r²SCAN predicts that Hg<sub>2</sub>Mo<sub>2</sub>TeO<sub>9</sub> [P2<sub>1</sub>/c, no. 14] has a heat of formation of -1.51 eV atom⁻¹. r2SCAN + spin-orbit coupling gives conduction-band electrons in diarsenic pentasulfide [Fdd2, no. 43] a 600 K Seebeck coefficient when doped to 1e+18 carriers per cubic centimeter of -664 μV K⁻¹, a 600 K Seebeck coefficient when doped to 1e+19 carriers per cubic centimeter of -466 μV K⁻¹, a 600 K Seebeck coefficient when doped to 1e+20 carriers per cubic centimeter of -271 μV K⁻¹ and a 600 K Seebeck coefficient when doped to 1e+21 carriers per cubic centimeter of -97 μV K⁻¹. r²SCAN gives La(TeO<sub>3</sub>)Cl [Pnma, no. 62] a ⟨V<sub>Bader</sub>⟩(La) of 19.3 Å3, a ⟨V<sub>Bader</sub>⟩(Te) of 22.3 Å3, a ⟨V<sub>Bader</sub>⟩(Cl) of 36.7 Å3 and a ⟨V<sub>Bader</sub>⟩(O) of 18.1 Å3. r²SCAN predicts that Pd<sub>6</sub>AuIn<sub>2</sub> [C2/m, no. 12] has a plasma energy of 5.71 eV, a root-mean-square Fermi velocity of 6.98 ×10⁵ m/s, a λ × ρ<sub>0</sub> of 11.3 ×10⁻¹⁶ Ω m², a smallest intraband plasma frequency of 5.37 eV, a maximum plasma frequency of 5.93 eV and a best-axis ρλ of 11.0 ×10⁻¹⁶ Ω m². GGA-PBEsol predicts that ZnAl2O4 spinel [Fd-3m] has a frequency of the lowest Γ-point optical mode (negative values denote imaginary frequencies) of 188.9 1/cm, an orientation-averaged phonon thermal conductivity at 300 K of 29.12 W m⁻¹ K⁻¹ and an average lattice thermal conductivity of the isotopically pure crystal at 300 K of 29.93 W m⁻¹ K⁻¹. As measured, ZnAl2O4 (Fd-3m) has a thermal conductivity of 27.3 W/(m K) (ceramic, 97.0% dense, xenon flash). r2SCAN+rVV10 predicts that a (2 1 3)-oriented GdZnSi<sub>3</sub> surface [I4mm, no. 107] has a surface energy per unit area of 0.86 J/m2. PBEsol+DMFT at 600 K with a fixed double counting gives Ru<sub>4</sub>Si<sub>3</sub> [Pnma, no. 62] a percentage of magnetic-ion-derived states at the poorer edge of the DMFT gap E<sub>g</sub>, reported as 0 if E<sub>g</sub> is zero or set by a wide band of 0.00 %. r²SCAN gives ScMgIn [P6<sub>3</sub>/mmc, no. 194] an interband ε<sub>2</sub> at 0.5 eV of 40, an interband ε<sub>2</sub> at 0.75 eV of 42, an interband ε<sub>2</sub> at 1 eV of 33, an interband ε<sub>2</sub> at 1.25 eV of 24, an interband ε<sub>2</sub> at 1.5 eV of 24 and an interband ε<sub>2</sub> at 2 eV of 12. r²SCAN gives YSc2Ag [Immm] an interband ε<sub>2</sub> at 3 eV of 8.3 and an interband ε<sub>2</sub> at 5 eV of 3.7. r2SCAN+rVV10 gives a (1 3 1)-oriented Nb<sub>8</sub>Ru surface [Fmmm, no. 69] a surface energy per unit area of 2.91 J/m2. r2SCAN+rVV10 gives an InGa<sub>3</sub>N<sub>4</sub> (010) [wurtzite (11-20)]/TiO<sub>2</sub> (112) [I4<sub>1</sub>/amd] junction a work of interfacial separation of 1.96 J/m2, a shortest film–substrate distance of 1.86 Å and an interface dipole of -1.21 eV. r2SCAN+rVV10 gives IrNi<sub>4</sub> [I4/mmm, no. 139] (remark: doubtful) an orbital moment of the most magnetic element of 0.055 μ_B.